Q: What does r2SCAN+rVV10 give for the dilute limit of Si doping in orthorhombic PdSe2 (remark: it replaces Se)?
A: The solution energy referenced to the solute chemical potential at saturation is 1.39 eV and the solute misfit volume is -4.3 Å³ per solute atom.

Task: estimate the DFT-r2SCAN result for tetragonal Mn-Co-Ni compound MnCo2Ni [I-4m2, #119] (remark: doubtful).
Answer: formation energy 0.0 eV atom⁻¹

Q: What does HSE06+SOC give for Ag2CdSiTeS3 [Cm]?
A: The thermoelectric power of the undoped crystal at 900 K is -509 μV K⁻¹.

Q: What does DFT-r2SCAN give for orthorhombic SrZn(AsO4)(OH) [P212121, #19]?
A: The main Raman peak position is 808 cm⁻¹, the integrated intensity of the strongest Raman line as a percentage of the total is 30, the Raman efficiency of the strongest peak is 150 ×10⁻⁹ per cm per sr, the Raman efficiency (total) is 510 ×10⁻⁹ per cm per sr and the mean ε_∞ is 3.19.

Task: estimate the DFT-r2SCAN result for orthorhombic Sc-Pt-In compound ScPtIn2 [Cmcm, #63].
Answer: single-crystal elastic constant C44 52.5 GPa, single-crystal elastic constant C55 70.2 GPa and single-crystal elastic constant C66 32.4 GPa

Task: estimate the DFT-r2SCAN result for orthorhombic Nd3SbO7 [Cmcm, #63].
Answer: volume 15 Å³ per atom

Q: What does DFT-r2SCAN give for monoclinic CaTi2TeO8 [C2/m, #12]?
A: The energy offset between the first and second valence bands is 0.50 eV.

Q: What does DFT-HSE06 give for n-type carriers in rhombohedral potassium erbium sulfide KErS2 [R-3m, #166]?
A: The thermopower S with 1e+18 carriers/cm³ at 600 K is -621 μV K⁻¹, the thermopower S with 1e+19 carriers/cm³ at 600 K is -424 μV K⁻¹, the thermopower S with 1e+20 carriers/cm³ at 600 K is -232 μV K⁻¹ and the thermopower S with 1e+21 carriers/cm³ at 600 K is -81 μV K⁻¹.

Q: What does DFT-r2SCAN give for Pd3Ge [Pnma]?
A: The EFG V_zz (Ge) is 3.33 ×10²¹ V/m², the (V_xx − V_yy)/V_zz at the Ge site is 0.13, the abs(C_Q) for Ge is 15.8 MHz and the highest Ge NQR frequency is 2.63 MHz.

Task: estimate the DFT-r2SCAN result for the (100) surface of Y6Co2Zn [Immm] (ending in Y over Y and Y2Co2Zn).
Answer: surface energy γ 1.0 J/m²

Q: What does rev-vdW-DF2 give for monoclinic platinum tantalum telluride PtTa2Te6 [C2/m, #12] (at 1 GPa)?
A: The volume is 26 Å³ per atom.

Q: What does DFT-PBEsol give for tetragonal manganese gallium germanide MnGaGe [P4/nmm, #129] (-1% biaxial strain in the (001) plane)?
A: The net spin moment is 0.6 μB per atom.
In the lab, unstrained MnGaGe (Cu2Sb type, P4/nmm) shows a saturation moment per atom of 0.553 μB.

Task: estimate the DFT-r2SCAN result for Fe2C [Pnnm].
Answer: dω_max/dP 3.5 cm-1/GPa, mode Grüneisen parameter of the highest-frequency phonon 1.24, minimum mode Grüneisen parameter for frequencies at or above 50 cm-1 0.42 and bulk modulus of elasticity 238 GPa

Task: estimate the DFT-HSE06 result for monoclinic Ni(BF4)2 [C2/c, #15].
Answer: calculated band gap E_g 6.5 eV

Task: estimate the DFT-r2SCAN result for orthorhombic Y-Sc-In compound YSc5In6 [Immm, #71].
Answer: bulk modulus 69 GPa

Q: What does r2SCAN+rVV10 with HSE06 band edges give for a MoxW1−xSe2 (x = 0.25)/MoTeS van der Waals heterostructure (remark: this method failed a lab check: barrier for holes)?
A: The valence band lineup (MoTeS measured from Mo0.25W0.75Se2) is -0.854 eV.